Calculated properties

1. As1 Cs2 Te1 Tl1 in C2/m, monoclinic: r2SCAN meta-GGA crystal density 4.95 g cm⁻³, energy relative to the most stable decomposition products 108 meV per atom, atomisation energy per atom 2.40 eV atom⁻¹
2. ThRh4Si6 in P-6m2: r2SCAN meta-GGA crystal density 8.11 g cm⁻³, energy relative to the most stable decomposition products 170 meV per atom, atomisation energy per atom 5.76 eV atom⁻¹, density of states at the Fermi level 0.28 per eV per atom
3. Cl1 P1 Zn2 in P3m1, trigonal: r2SCAN+rVV10 crystal density 3.73 g cm⁻³, energy relative to the most stable decomposition products 120 meV per atom, atomisation energy per atom 2.63 eV atom⁻¹, density of states at the Fermi level 0.04 per eV per atom
4. Ag1 Bi1 Lu2 Te2 in P-3m1, trigonal: r2SCAN+rVV10 crystal density 8.99 g cm⁻³, energy relative to the most stable decomposition products 138 meV per atom, atomisation energy per atom 4.25 eV atom⁻¹
5. C1 S1 Ti2 in P6_3/mmc, hexagonal: r2SCAN+rVV10 crystal density 4.69 g cm⁻³, energy relative to the most stable decomposition products -54 meV per atom, atomisation energy per atom 6.62 eV atom⁻¹, density of states at the Fermi level 0.23 per eV per atom [measured: density 4.62 g/cm³ (211 MAX phase)]
6. Cs1 F5 Pd2 in Imma, orthorhombic: r2SCAN meta-GGA crystal density 5.32 g cm⁻³, energy relative to the most stable decomposition products -23 meV per atom, atomisation energy per atom 3.54 eV atom⁻¹
7. brannerite-type magnesium metavanadate in C2/m, monoclinic: r2SCAN+rVV10 crystal density 3.76 g cm⁻³, energy relative to the most stable decomposition products -13 meV per atom, atomisation energy per atom 5.90 eV atom⁻¹
8. Bi2 F17 Na2 V3 in P-1, triclinic: r2SCAN+rVV10 crystal density 4.68 g cm⁻³, atomisation energy per atom 4.56 eV atom⁻¹
9. MoNi2P3 in P-6m2: r2SCAN meta-GGA crystal density 6.50 g cm⁻³, energy relative to the most stable decomposition products 29 meV per atom, atomisation energy per atom 4.73 eV atom⁻¹, density of states at the Fermi level 0.29 per eV per atom
10. Ba2ZnBi2 in Ibam: r2SCAN+rVV10 crystal density 6.76 g cm⁻³, energy relative to the most stable decomposition products -35 meV per atom, atomisation energy per atom 3.18 eV atom⁻¹
11. Cr1 F6 K2 Li1 in Fm-3m, cubic: r2SCAN+U crystal density 3.33 g cm⁻³, energy relative to the most stable decomposition products -53 meV per atom
12. Ti3V2Sb3 in P63/mcm: GGA-PBEsol crystal density 7.30 g cm⁻³, density of states at the Fermi level 1.12 per eV per atom
13. double perovskite Cs2NaScBr6: GGA-PBE crystal density 3.78 g cm⁻³, energy relative to the most stable decomposition products 0 meV per atom, atomisation energy per atom 3.28 eV atom⁻¹
14. Bi1 Cs3 Pd1 Sn3 in P2_1/m, monoclinic: GGA-PBE crystal density 4.99 g cm⁻³
15. LuAsO4 (lutetium arsenate) in Cmcm, orthorhombic: GGA-PBE crystal density 5.96 g cm⁻³, energy relative to the most stable decomposition products 68 meV per atom, atomisation energy per atom 5.52 eV atom⁻¹
16. MnF2 (manganese difluoride) in Aea2, orthorhombic: r2SCAN+U crystal density 4.31 g cm⁻³, energy relative to the most stable decomposition products 22 meV per atom [measured: MnF2 (P42/mnm): density 3.98 g/cm³ (single crystal)]